Simulation summary

CuTaNbTe₄ (space group Pm) by r2SCAN -> mean interband ε2 from 800 to 2500 nm 16
Dy₂Tl (space group Pmmn) by r2SCAN -> permittivity at 633 nm (ε1) -0.08, permittivity at 633 nm (ε2) 18
MgNi₂O₃(O₂) (space group Cmcm) by r2SCAN+U -> net magnetic moment 0.0 μB per atom
Fr2FeS2 (space group Ibam) by r2SCAN+rVV10 -> mean field temperature 1070 K, Curie Weiss temperature 1070 K, magnon bandwidth 212 meV